Calculated properties

Compound & Space group & Functional & Result \\
\hline
fcc palladium (111)/tetragonal Mo$_{5}$Ge$_{3}$ (110) interface & - & r²SCAN+rVV10 & work of separation 4.35 J/m²; shortest distance across 2.52 Å; contact potential 0.724 eV \\
Ba$_{2}$As$_{6}$O$_{11}$ & P1 & r2SCAN meta-GGA & vibrational free energy (50 K) 59 meV/atom; vibrational free energy (100 K) 55 meV/atom; vibrational free energy (200 K) 41 meV/atom; vibrational free energy (298 K) 18 meV/atom; vibrational free energy (600 K) -89 meV/atom; vibrational free energy (1000 K) -287 meV/atom \\
hexagonal niobium nitride (10$\bar{1}$0)/orthorhombic strontium zirconate (101) interface, fit 3 & - & r²SCAN+rVV10 & shortest distance across 2.22 Å; interface dipole 1.61 eV \\
C2H5ClN6PbS & P21/c & r²SCAN+rVV10 & elastic constant (C11) 43.9 GPa; elastic constant (C12) 20.3 GPa; elastic constant (C13) 22.2 GPa; elastic constant (C22) 46.3 GPa; elastic constant (C23) 7.5 GPa; elastic constant (C33) 45.2 GPa \\